| Compound | Space group | Method | Result |
|---|---|---|---|
| ScTi2B2N2 | P63/mmc | r²SCAN | unit cell volume (14 atoms) 133.7 Å³ |
| MgCd₃ intermetallic | Pm-3m | r²SCAN | cell volume V 84.28 Å³; number of formula units Z 1 |
| LaZrF7 | Cmcm | PBE0 | volume of the unit cell (36 atoms) 713.5 Å³; volume per atom 19.82 Å³ |
| Ca₂MgPd₃Al₄ intermetallic | P-4m2 | r²SCAN | unit cell volume 196.2 Å³; number of atoms in the cell 10 |
| zinc sulfide (ZnS) | R3m | B3LYP | unit-cell volume (hexagonal axes) 623.1 Å³; number of formula units Z 15 |
| 1T-SSeSn | - | rev-vdW-DF2 | conventional cell volume 75.09 Å³; number of formula units Z 1; volume per atom 25.03 Å³ |
| ordered In₀.₈₇₅Al₀.₁₂₅Bi | F-43m | r2SCAN+rVV10 | cell volume V (64 atoms) 2371 Å³; volume per atom 37.05 Å³ |
| barium magnesium arsenide BaMg₂As₂ | Fddd | PET-OMAD-S (machine-learned potential) | cell volume (40 atoms) 1082 Å³ |